Calculated properties

Compound  Space group  System  Theory  Result
Ba5LaO6  C2/m  -  r2SCAN  phonon free energy at 50 K 32 meV atom⁻¹; phonon free energy at 100 K 28 meV atom⁻¹; phonon free energy at 200 K 8 meV atom⁻¹; phonon free energy at 298 K -22 meV atom⁻¹; phonon free energy at 600 K -157 meV atom⁻¹; phonon free energy at 1000 K -394 meV atom⁻¹
orthorhombic C₃Sn₂Zr  Imm2  -  r2SCAN  volume per atom 16.4 Å3/atom
La5In2Ge  Pbam  -  r2SCAN  density of states at the Fermi level 0.80 per eV per atom
orthorhombic AlYZn₂  Cmcm  -  r2SCAN  elastic constant C44 35.7 GPa; elastic constant C55 50.1 GPa; elastic constant C66 54.0 GPa
monoclinic AlF₄Li  P2₁/c  -  r2SCAN+rVV10  ε_s 6.0
Mg (0001) [P6₃/mmc]/InP (111)A [F4̄3m] stack, coincidence cell 2  -  -  r2SCAN+rVV10  minimum atom–atom distance between film and substrate 2.46 angstrom; interface dipole Δ -0.795 eV
hexagonal Al₃InS₄  P6₃mc  +1% biaxial strain in the (0001) plane  HSE06+D3  unit-cell edge length a 3.659 angstrom; cell parameter along the c axis 32.45 angstrom; density 2.860 g/cm³; average nearest-neighbor distance 2.368 angstrom; minimum first-shell coordination distance d_min of Al 2.330 angstrom; first-shell Al bond distance (max.) 2.579 angstrom
orthorhombic Li₂MnN₂  Ibam  -  r2SCAN  density 3.21 g/cm³; signed distance to the hull of all other phases (positive above) -7 meV atom⁻¹
monoclinic O₁₂Pb₄TiZr₃  Pm  neutral Ti vacancy  r2SCAN  total magnetic moment change ΔM upon vacancy formation 0.00 μ_B
trigonal BaO₆SnW  P312  -  LDA  average high-frequency dielectric constant 4.097; zero-frequency electronic refractive index (directional average) 2.024; extraordinary minus ordinary refractive index -0.271
cubic GaLi₂Pd  F4̄3m  -  r2SCAN  ΔE_f -0.54 eV atom⁻¹
trigonal CaO₆PtTe  P312  -  DD-RSH-CAM with spin-orbit coupling  computed E_gap 5.55 eV
orthorhombic AlK₂LiP₂  Ibam  O-on-P substitution, in the growth that favours it most  r2SCAN with HSE06 band edges  formation energy at the VBM for charge state +1 0.12 eV
monoclinic Mg₄Pb₂SSe₅  C2/m  -  HSE06  highest Gamma-point phonon wavenumber of the calculated cell 307.6 cm^-1; ΔE_mix vs. P3̄m1 Mg₂PbS₃ and P3̄m1 Mg₂PbSe₃ 3.103 meV atom⁻¹
NiSbSe4  P2/m  -  r2SCAN+rVV10  nickel 3d density of states at the Fermi energy per eV per nickel atom 0.49; antimony 5s density of states at the Fermi energy per eV per antimony atom 0.13; antimony 5p density of states at the Fermi energy per eV per antimony atom 0.044; selenium 4p density of states at the Fermi energy per eV per selenium atom 0.30
tetragonal AlIn₅Mg₄  P4/mmm  -  r2SCAN  interband ε_2 at 3 eV 6.0; interband ε_2 at 5 eV 1.1